| formula | symmetry | method | result |
|---|---|---|---|
| Ca12Cu5In | Immm | DFT (r2SCAN) | distance to the convex hull 44 meV atom⁻¹; cohesive energy 2.71 eV/atom; N(E_F) 0.70 per eV per atom; band-structure Sommerfeld coefficient γ_band 29.5 mJ/(mol K²); ρ 2.88 g/cc |
| GaAl2As3 | Immm | DFT (PBEsol) | min. optical phonon freq. at Γ (imag. as negative) 72.59 cm^-1; direction-averaged CLTE at 300 K 16.47 10⁻⁶/K; overall Grueneisen parameter (T = 300 K) 1.950; C_p at 300 K 148.74 J/(mol K); standard entropy at 298.15 K 227.10 J/(mol K) |
| MoMnRuAl | F-43m | DFT (r2SCAN) | distance to the convex hull 165 meV atom⁻¹; cohesive energy 4.92 eV/atom; N(E_F) 0.56 per eV per atom; band-structure Sommerfeld coefficient γ_band 5.28 mJ/(mol K²); ρ 8.21 g/cc |
| TiTa3 | P4/mmm | PBEsol+DMFT | γ 16.592 mJ/(mol K²) |